[r²SCAN] Y3As2S (Immm): a-axis resistivity at 300 K = 17 μΩ-cm, b-axis resistivity at 300 K = 16 μΩ-cm, c-axis resistivity at 300 K = 17 μΩ-cm
[r²SCAN] YAuAl3 (I4mm): a-axis resistivity at 300 K = 15 μΩ-cm, c-axis resistivity at 300 K = 27 μΩ-cm
[r²SCAN] Ti4GeN3 (P63/mmc): a-axis resistivity at 300 K = 30 μΩ-cm, c-axis resistivity at 300 K = 38 μΩ-cm
[r²SCAN] Pd5SnP (P4/mmm): a-axis resistivity at 300 K = 22 μΩ-cm, c-axis resistivity at 300 K = 18 μΩ-cm
[r²SCAN] TmPdIn (P-62m): a-axis resistivity at 300 K = 67 μΩ-cm, c-axis resistivity at 300 K = 27 μΩ-cm
[r²SCAN] B27-TiB: a-axis resistivity at 300 K = 25 μΩ-cm, b-axis resistivity at 300 K = 9.7 μΩ-cm, c-axis resistivity at 300 K = 22 μΩ-cm [observed: resistivity = 40 μΩ cm (293 K)]